Simulation summary

* yttrium monoaluminate (I4/mcm): HSE06 calculated E_gap 5.2 eV
* Li6AlN3 (C2/m): PBE density ρ 2.07 g/cm³, energy relative to competing phases 110 meV atom⁻¹, cohesive energy of the solid 3.44 eV/atom
* LaPtGe (I41md): PBEsol intrinsic London penetration depth 93 nm, coherence length ξ of the defect-free superconductor 53 nm
* Tl3Sb (Fm-3m): r2SCAN density ρ 9.94 g/cm³, cohesive energy of the solid 2.19 eV/atom, electronic DOS g(E_F) 0.415 per eV per atom
* berndtite (tin(IV) sulfide) (P-3m1), (0001) in-plane biaxial strain of -1%: LDA (VWN) calculated direct gap E_g,dir 1.700 eV [expt.: unstrained SnS2 (CdI2 type, P-3m1): smallest direct gap = 2.88 eV (single crystal, forbidden direct transitions, optical absorption)]
* BaLaH5 (I41md): HSE06 calculated E_gap 2.5 eV
* GdIr3 (Pm-3m): r2SCAN maximum magnetic moment on an individual atom 6.97 μ_B, saturation magnetic polarisation J_s 0.00 T, abs((N_↑ − N_↓)/(N_↑ + N_↓)) at E_F 0.0 %, energy change from FM to the most stable non-FM ordering -2 meV per magnetic atom
* Li12BaHg (Fm-3c): r2SCAN spectral width of the hyperbolic region 0.00 eV, difference in %R between polarizations (λ = 555 nm) 0 points, second-highest principal plasma energy divided by the highest 1